First-principles data

PuKO3 in Pm-3m; r2SCAN+U; energy of formation: -2.77 eV/atom
Ba3ZnNb2O9 in P-3m1; r2SCAN meta-GGA; mean electron mass: 1.20 m_e